{"compound": "CuPS", "space_group": "Pnma", "method": "DFT-r2SCAN", "magnetic moment [μB per atom]": 0.0}
{"compound": "Co3Sn2", "space_group": "P4/mmm", "method": "DFT-r2SCAN", "remark": "doubtful", "magnetic moment [μB per atom]": 0.8}
{"compound": "Hf3Zr5N8", "space_group": "P-6m2", "method": "DFT-r2SCAN", "magnetic moment [μB per atom]": 0.0}
{"compound": "CaMoN3", "space_group": "C2/m", "method": "DFT-r2SCAN", "magnetic moment [μB per atom]": 0.0}
{"compound": "ZnAlAsS", "space_group": "Pmn2_1", "method": "DFT-r2SCAN", "magnetic moment [μB per atom]": 0.0}
{"compound": "Ca2MnBr6", "space_group": "R-3", "method": "Hartree-Fock", "magnetic moment [μB per atom]": 0.6}
{"compound": "green phase BaHo2CuO5", "method": "DFT-PBEsol", "remark": "in its own antiferromagnetic order; 4f moments left out", "magnetic moment [μB per atom]": 0.0}
{"compound": "SrRh2SnP", "space_group": "P4/nmm", "method": "DFT-r2SCAN", "magnetic moment [μB per atom]": 0.0}